ScCu2Bi2O4Se2 (#139) / r²SCAN+rVV10 / unscreened free-carrier plasma energy ħω_p 1.92 eV / lowest bare plasma energy over all polarisations 0.46 eV / energy of the lowest plasmon mode 1.18 eV / transparency bandwidth above the plasmon resonance 0.60 eV / solar absorptance αs (opaque) 70 % / daylight transmission at 10 nm thickness 74 %
MgHfSn2 (R-3m) / r2SCAN / unscreened free-carrier plasma energy ħω_p 5.90 eV / lowest bare plasma energy over all polarisations 2.46 eV / energy of the lowest plasmon mode 14.70 eV / solar absorptance αs (opaque) 38 % / daylight transmission at 10 nm thickness 12 % / width of the hyperbolic frequency range 0.46 eV
Ga5ZnMg (#123) / r2SCAN / unscreened free-carrier plasma energy ħω_p 9.24 eV / lowest bare plasma energy over all polarisations 9.11 eV / energy of the lowest plasmon mode 13.49 eV / −ε′/ε″ (633 nm) 1.2 / solar absorptance αs (opaque) 15 % / daylight transmission at 10 nm thickness 9 %
Al2Ir3La (#191) / r2SCAN / unscreened free-carrier plasma energy ħω_p 5.49 eV / lowest bare plasma energy over all polarisations 3.41 eV / energy of the lowest plasmon mode 16.33 eV / −ε′/ε″ (633 nm) 0.32 / solar absorptance αs (opaque) 36 % / daylight transmission at 10 nm thickness 30 %
Al2RuHf6 (#189) / r2SCAN / unscreened free-carrier plasma energy ħω_p 3.48 eV / lowest bare plasma energy over all polarisations 2.20 eV / energy of the lowest plasmon mode 16.84 eV / solar absorptance αs (opaque) 44 % / daylight transmission at 10 nm thickness 25 % / width of the hyperbolic frequency range 0.00 eV
Ba2AuSn2 (C2/m) / r2SCAN / unscreened free-carrier plasma energy ħω_p 1.97 eV / lowest bare plasma energy over all polarisations 1.29 eV / energy of the lowest plasmon mode 10.16 eV / solar absorptance αs (opaque) 56 % / daylight transmission at 10 nm thickness 30 % / width of the hyperbolic frequency range 0.02 eV
SnZnLa (#194) / r2SCAN / unscreened free-carrier plasma energy ħω_p 1.55 eV / lowest bare plasma energy over all polarisations 1.22 eV / energy of the lowest plasmon mode 12.68 eV / interband threshold energy Eib 0.53 eV / solar absorptance αs (opaque) 47 % / daylight transmission at 10 nm thickness 23 %
Al2Y2La (#127) / r2SCAN / unscreened free-carrier plasma energy ħω_p 2.73 eV / lowest bare plasma energy over all polarisations 2.33 eV / energy of the lowest plasmon mode 12.53 eV / −ε′/ε″ (633 nm) 0.25 / solar absorptance αs (opaque) 41 % / daylight transmission at 10 nm thickness 34 %
ZrHfMg (#129) / r2SCAN / unscreened free-carrier plasma energy ħω_p 3.47 eV / lowest bare plasma energy over all polarisations 2.40 eV / energy of the lowest plasmon mode 15.06 eV / −ε′/ε″ (633 nm) 0.26 / solar absorptance αs (opaque) 37 % / daylight transmission at 10 nm thickness 20 %
Sn8AlLa2 (#123) / r2SCAN / unscreened free-carrier plasma energy ħω_p 5.69 eV / lowest bare plasma energy over all polarisations 4.56 eV / energy of the lowest plasmon mode 13.39 eV / −ε′/ε″ (633 nm) 0.88 / solar absorptance αs (opaque) 23 % / daylight transmission at 10 nm thickness 19 %
Sn3PtY (#65) / r2SCAN / unscreened free-carrier plasma energy ħω_p 3.90 eV / lowest bare plasma energy over all polarisations 1.87 eV / energy of the lowest plasmon mode 13.16 eV / solar absorptance αs (opaque) 43 % / daylight transmission at 10 nm thickness 19 % / width of the hyperbolic frequency range 0.00 eV
Ru2SmB2 (#70) / r2SCAN / unscreened free-carrier plasma energy ħω_p 2.90 eV / lowest bare plasma energy over all polarisations 1.95 eV / energy of the lowest plasmon mode 15.88 eV / solar absorptance αs (opaque) 48 % / daylight transmission at 10 nm thickness 22 % / width of the hyperbolic frequency range 0.01 eV